DFT results

Sc2SnSb (space group R-3m) by r²SCAN => heat of formation -0.8 eV/atom
rhombohedral Lu₆MoO₁₂, -3% uniaxial strain along [0001], other dimensions held by r²SCAN => average distance from each atom to its closest neighbor 2.059 Å, minimum first-shell distance around Mo 1.924 Å, distance from Mo to its farthest first-shell neighbor 1.924 Å
(101) layered perovskite SRO214 surface (space group I4/mmm, tetragonal), top layer a half layer of O, then Sr by r²SCAN => surface energy σ 1.3 J/m^2
monoclinic Ba₂Mg₃Pd₂ (space group C2/m, monoclinic) by r²SCAN => real dielectric function ε1(633 nm) -7.6, imaginary part of the dielectric constant at a wavelength of 633 nm 11
orthorhombic La₂CoSi₃ (space group Fmmm, orthorhombic) by r²SCAN => bulk modulus K 89 GPa
rhombohedral ordered SnS₀.₂₅Se₀.₅Te₀.₂₅ (space group R3m, rhombohedral) by SOGGA11 => heat of formation -0.4 eV/atom
tetragonal La₂MgRh₃Ga₄ (space group P-4m2, tetragonal) by r²SCAN => atomic volume 20 Å^3/atom
monoclinic Sc₂Mn₂RuSn (space group C2/m, monoclinic) by rMS-RPBEl => magnetic moment 1.1 μ_B/atom
monoclinic Ag₂SiSe₃ (space group C2/c, monoclinic) by AK13 => average electron effective mass 0.19 m0
orthorhombic La₂NiGa₃ (space group Fmmm, orthorhombic) by r²SCAN => free-carrier plasma frequency 2.91 eV, RMS Fermi velocity 2.72 ×10⁵ m/s, figure of merit ρ0λ 19.2 ×10⁻¹⁶ Ω m², minimum plasma frequency 2.63 eV, maximum plasma energy ħω_p 3.09 eV, resistivity–mean free path product along the best axis 18.7 ×10⁻¹⁶ Ω m²
trigonal Mg₆Cu₂Pd (space group P-3m1, trigonal) by HSE06 => density of states within about 0.2 eV of the Fermi energy 0.259 states/eV per atom
CaNi2O4 (space group P2/c), at 600 K by r²SCAN+U => a-axis phonon thermal conductivity κph 3.3 W/mK, κL,b 5.0 W/mK, c-axis lattice thermal conductivity 3.0 W/mK
cubic Hf₂Ru₆B (space group Fm-3m, cubic) by WC => heat of formation -0.4 eV/atom
trigonal Zr₂TiOs₃ (space group P-3m1, trigonal) by PBEsol => ρ_calc 13.64 g/cm³, average distance from each atom to its closest neighbor 2.730 Å, lattice parameter a 4.507 Å, lattice constant c 5.541 Å, mean separation ⟨d⟩ between titanium and its 8 closest neighbors 2.755 Å, mean separation ⟨d⟩ between zirconium and its 8 closest neighbors 2.768 Å
SrNi5Si3 (space group Cmcm) by r²SCAN => real dielectric function ε1(633 nm) -5.1, imaginary part of the dielectric constant at a wavelength of 633 nm 19
orthorhombic Sc₃PtAg₂ (space group Cmmm, orthorhombic) by r²SCAN => CIE L* 70, a* (CIELAB colour) 10, CIELAB b* 15, CIELAB chroma 18